Computed values

Within DFT-PBEsol, CsCN$_5$O$_2$ (Cc) is found to have a cell volume V of 606.7 Å³ and a number of formula units Z of 4.

Within optB88-vdW, BaPdPt$_2$O$_6$ (Cmmm) is found to have a cell volume V (20 atoms) of 265.0 Å³.

Ti4InO2S (P-6m2) was studied in r2SCAN+rVV10, where its cell volume V equals 106.4 Å³, its number of atoms in the cell equals 8 and its volume per atom equals 13.30 Å³.

Within MACE-MPA-0 (machine-learned potential), Zr8Cr3Pt (C222) is found to have a cell volume V of 479.8 Å³ and a number of formula units Z of 2.

Within DFT-r2SCAN, ZnAl4As4S (R3m) is found to have a cell volume V (hexagonal axes, Z = 3) of 668.0 Å³.

Within DFT-r2SCAN, Sn3Si (P-4m2) is found to have a cell volume V (4 atoms) of 124.4 Å³ and a volume per atom of 31.09 Å³.

SrCaAuP (Cm) was studied in r2SCAN+rVV10, where its cell volume V (Z = 4) equals 462.0 Å³.

ZrPd$_2$Zn (Fm$\bar{3}$m) was studied in DFT-r2SCAN, where its cell volume V (Z = 4) equals 260.8 Å³.